CsSr(N3)3 [C2/c, no. 15]
functional: r2SCAN
elastic constant (C44): 16.8 GPa
elastic constant (C55): 13.2 GPa
elastic constant (C66): 17.6 GPa
elastic constant (C15): -1.3 GPa
elastic constant (C25): -9.0 GPa
elastic constant (C35): -3.1 GPa

BaIrTeO6 [P312, no. 149]
functional: r2SCAN
elastic constant (C11): 199 GPa
elastic constant (C12): 113 GPa
elastic constant (C13): 55.7 GPa
elastic constant (C33): 112 GPa
elastic constant (C44): 34.8 GPa
elastic constant (C15): -14.7 GPa